orthorhombic Cu2InS3 (Fdd2) by DFT-r2SCAN -> volume of the unit cell 1901 Å³, number of formula units Z 16
zinc-blende Si0.5Ge0.5 by DFT-r2SCAN -> volume of the unit cell (8 atoms) 170.5 Å³, volume per atom 21.32 Å³
monoclinic Au2BaMgZn2 (C2/m) by DFT-PBEsol -> volume of the unit cell (Z = 2) 262.7 Å³, volume per atom 21.89 Å³
monoclinic Cu3Ga2Pt4 (C2/m) by DFT-r2SCAN -> volume of the unit cell 247.3 Å³, number of atoms in the cell 18
tetragonal Ga14GeN16Zn (P-4m2) by r²SCANh -> volume of the unit cell (Z = 2) 725.1 Å³
tetragonal Cu3Hg2In3Te8 (P-4) by SevenNet-l3i5 (machine-learned potential) -> volume of the unit cell 521.1 Å³, number of formula units Z 1
cubic Cu3NiSe4 (P-43m) by DFT-HSE06 -> volume of the unit cell (Z = 1) 176.9 Å³, volume per atom 22.12 Å³
triclinic As2Br2IS3 (P1) by r²SCAN+D4 -> volume of the unit cell 514.4 Å³, number of atoms in the cell 16, volume per atom 32.15 Å³
orthorhombic BrI3K2Pt (Amm2) by MACE-MPA-0+D3(BJ) (machine-learned potential) -> volume of the unit cell (Z = 2) 545.7 Å³, volume per atom 38.98 Å³
monoclinic O6Pb2RuZr (C2/m) by SevenNet-0 (machine-learned potential) -> volume of the unit cell (Z = 2) 271.4 Å³, volume per atom 13.57 Å³
rutile SnO2 (P42/mnm) by SCAN -> volume of the unit cell (Z = 2) 72.31 Å³
Rb2TlCd2Br7 (I4/mmm) by r²SCAN+rVV10 -> volume of the unit cell (24 atoms) 810.2 Å³
trigonal AsCuSn (P3m1) by DFT-r2SCAN -> volume of the unit cell 63.03 Å³, number of atoms in the cell 3
orthorhombic As3B4P (Pmn21) by DFT-HSE06 -> volume of the unit cell (Z = 2) 208.5 Å³, volume per atom 13.03 Å³
L12 Al3Hf (Pm-3m) by PET-OMAD-S (machine-learned potential) -> volume of the unit cell (4 atoms) 66.74 Å³
rhombohedral AgPPb (R3m) by DFT-r2SCAN -> volume of the unit cell (hexagonal axes, Z = 3) 265.2 Å³